Simulation summary

Crystal & Space group & Method & Remark & Result \\
\hline
rhombohedral Fe₂O₃ (ferric oxide) & R3̄c & LDA & - & volume of the unit cell (hexagonal axes, 30 atoms) 246.7 Å³ \\
C5H6N4O & P21/c & r²SCAN+rVV10 & - & volume of the unit cell (Z = 4) 561.3 Å³ \\
InO & Immm & r²SCAN-L & - & volume of the unit cell 147.6 Å³; number of atoms in the cell 8 \\
tetragonal Ru₂PtNi & P4/mmm & RPBE & - & volume of the unit cell 55.54 Å³; number of atoms in the cell 4 \\
hexagonal B₂O₂S & P6₃/m & r²SCAN+rVV10 & - & volume of the unit cell 462.0 Å³; number of formula units Z 6 \\
trigonal PbBeS₂ & P3m1 & PBEsol & - & volume of the unit cell (Z = 1) 87.75 Å³; volume per atom 21.94 Å³ \\
Hf2MoPt & Fm-3m & PBEsol & - & volume of the unit cell 277.3 Å³; number of atoms in the cell 16 \\
orthorhombic NbWCo₁₀Pt₂Al₂ & Imm2 & PBEsol & - & volume of the unit cell (Z = 2) 379.8 Å³; volume per atom 11.87 Å³ \\
tetragonal Cu₃SiSe₄ & I4̄2m & r²SCAN & - & volume of the unit cell (16 atoms) 328.2 Å³; volume per atom 20.51 Å³ \\
tetragonal MgMnSe₂ & P4̄m2 & r²SCAN & - & volume of the unit cell 102.6 Å³; number of formula units Z 1 \\
orthorhombic La₆SnPb₂ & Amm2 & SevenNet-l3i5 (machine-learned potential) & doubtful & volume of the unit cell (18 atoms) 621.5 Å³ \\
monoclinic Na₂TlW₂Mo₂O₁₂ & Cm & r²SCAN & - & volume of the unit cell 557.8 Å³; number of formula units Z 2 \\